Computed values

Crystal  Space group  System  experimental value  Functional  Remark  Result
monoclinic Cu4Ag  C2/m  (001) facet, 8.2 Å thick film  -  hybrid DFT (HSE06)  doubtful  N(E) within ~0.2 eV of E_F 0.283 states/eV per atom
tetragonal GaRh5As  P4/mmm  -  -  DFT (PBEsol)  -  N(E) within ~0.2 eV of E_F 0.846 states/eV per atom
orthorhombic Al3Ni2CoZr2Hf  Amm2  -1% isotropic strain within the (001) plane  -  hybrid DFT (HSE06)  -  N(E) within ~0.2 eV of E_F 0.452 states/eV per atom; E_strain 1.323 meV per atom; mean in-plane stress σ_∥ (positive = tensile) -1.989 GPa
orthorhombic Co2MoTa  Cmmm  -  -  hybrid DFT (HSE06)  -  N(E) within ~0.2 eV of E_F 0.597 states/eV per atom; avg. Fermi velocity v_F 6.353 10⁵ m/s
tetragonal SnCu2Pd2  I4mm  -  -  DFT (r2SCAN)  -  N(E) within ~0.2 eV of E_F 0.364 states/eV per atom
tetragonal Al4IrYSi2  P4/mmm  -  -  hybrid DFT (HSE06)  -  N(E) within ~0.2 eV of E_F 0.200 states/eV per atom
tetragonal InZn2Pt  I-4m2  -  -  WC  -  N(E) within ~0.2 eV of E_F 0.173 states/eV per atom; avg. Fermi velocity v_F 11.09 10⁵ m/s
Y3VO6  R3  -  -  MS1  doubtful: the run may have ended in a false, metastable or unconverged electronic or spin state  N(E) within ~0.2 eV of E_F 0.527 states/eV per atom; DOS spin polarization near E_F 100 %
tetragonal GaAl2CuLa  I4mm  -3% isotropic strain within the (001) plane  -  DFT (PBEsol)  -  N(E) within ~0.2 eV of E_F 0.260 states/eV per atom; E_strain 14.11 meV per atom; mean in-plane stress σ_∥ (positive = tensile) -4.062 GPa
hexagonal AgY2  P-62m  at a pressure of 4 GPa  -  hybrid DFT (HSE06)  -  N(E) within ~0.2 eV of E_F 0.416 states/eV per atom
tetragonal Sn2YAg  P4/mmm  -  -  hybrid DFT (HSE06)  -  N(E) within ~0.2 eV of E_F 0.329 states/eV per atom
trigonal Ni3Co5Pt2  P3m1  at a pressure of 10 GPa  -  DFT (r2SCAN)  -  N(E) within ~0.2 eV of E_F 0.905 states/eV per atom; DOS spin polarization near E_F -70.05 %; maximum local spin moment 2.011 μ_B
hexagonal Mn2Ge  P63/mmc  -1% uniaxial deformation along [0001]  -  DFT (PBEsol)  -  N(E) within ~0.2 eV of E_F 0.954 states/eV per atom; DOS spin polarization near E_F -17.41 %; maximum local spin moment 2.117 μ_B; E_strain 1.381 meV per atom; uniaxial stress σ (positive in tension) -3.541 GPa
monoclinic NiCo2Ru  Cm  +2.25% [100]/[010] shear strain  -  DFT (PBEsol)  -  N(E) within ~0.2 eV of E_F 1.467 states/eV per atom; avg. Fermi velocity v_F 2.409 10⁵ m/s; DOS spin polarization near E_F -7.48 %; maximum local spin moment 1.278 μ_B; E_strain 1.831 meV per atom; τ_shear 2.361 GPa
cubic FeMn2Ge  F-43m  -  -  HISS  -  N(E) within ~0.2 eV of E_F 0.590 states/eV per atom; DOS spin polarization near E_F -56.22 %; maximum local spin moment 3.651 μ_B
Ag2Sn  I4/mmm  -  -  DFT (PBEsol)  -  N(E) within ~0.2 eV of E_F 0.315 states/eV per atom
orthorhombic Pd2PtFe3  Pmmm  (110) facet, 6.5 Å thick film  -  DFT (PBEsol)  -  N(E) within ~0.2 eV of E_F 0.889 states/eV per atom; maximum local spin moment 3.120 μ_B
hexagonal In3RhIr2Zr3  P-62m  -  -  WC  -  N(E) within ~0.2 eV of E_F 0.568 states/eV per atom
rhombohedral Sn2Si3  R3m  -  -  SOGGA11  -  N(E) within ~0.2 eV of E_F 0.093 states/eV per atom
tetragonal Ta2RhIrBa2F2  P-4m2  -  -  vdW-DF3-opt2  -  N(E) within ~0.2 eV of E_F 0.809 states/eV per atom
cubic Pt3V  Pm-3m  -  Pt3V (phase not stated): ordered moment = 1 μB (for V, 1.7 K, atomically ordered)  LDA (VWN)  -  N(E) within ~0.2 eV of E_F 1.085 states/eV per atom; DOS spin polarization near E_F 73.98 %; maximum local spin moment 1.317 μ_B
PtCuAl6  P4/mmm  at 3 GPa  -  BLYP  -  N(E) within ~0.2 eV of E_F 0.349 states/eV per atom
tetragonal Al7AuLa2  P-4m2  -  -  SCAN  -  N(E) within ~0.2 eV of E_F 0.254 states/eV per atom
tetragonal Lu5Se4S  I4/mmm  -  -  hybrid DFT (HSE06)  -  N(E) within ~0.2 eV of E_F 0.310 states/eV per atom
In3BN2P2  Pm  -  -  N12  -  N(E) within ~0.2 eV of E_F 0.068 states/eV per atom
NiAs-type PtSn  P63/mmc  -  -  DFT (LDA)  -  N(E) within ~0.2 eV of E_F 0.356 states/eV per atom; avg. Fermi velocity v_F 9.948 10⁵ m/s
EuOI  P4/nmm  -  -  r2SCAN+D3(BJ)  -  N(E) within ~0.2 eV of E_F 0.759 states/eV per atom; DOS spin polarization near E_F 90.25 %; maximum local spin moment 5.981 μ_B
Ti2WMn3  P4/mmm  -  -  DFT (r2SCAN)  -  N(E) within ~0.2 eV of E_F 0.439 states/eV per atom; DOS spin polarization near E_F -42.66 %; maximum local spin moment 1.470 μ_B
tetragonal GaAuAgBO4  I-4  -  -  vdW-DF-cx  -  N(E) within ~0.2 eV of E_F 0.367 states/eV per atom
cubic PtRuSc2  Fm-3m  -  -  DFT (LDA)  -  N(E) within ~0.2 eV of E_F 0.317 states/eV per atom; avg. Fermi velocity v_F 5.172 10⁵ m/s
trigonal Pt2Zr4CN  P-3m1  -  -  DFT (PBEsol)  -  N(E) within ~0.2 eV of E_F 0.685 states/eV per atom; shear modulus (VRH average) 67.48 GPa; modulus of elasticity (Hill average) 180.9 GPa; second-order elastic constant C11 246.7 GPa; second-order elastic constant C12 129.8 GPa; second-order elastic constant C13 163.8 GPa
Au3Cu  Pm-3m  -  -  DFT (PBEsol)  doubtful: the k-mesh, or the interpolation on it, may be too coarse  N(E) within ~0.2 eV of E_F 0.319 states/eV per atom; avg. Fermi velocity v_F 8.201 10⁵ m/s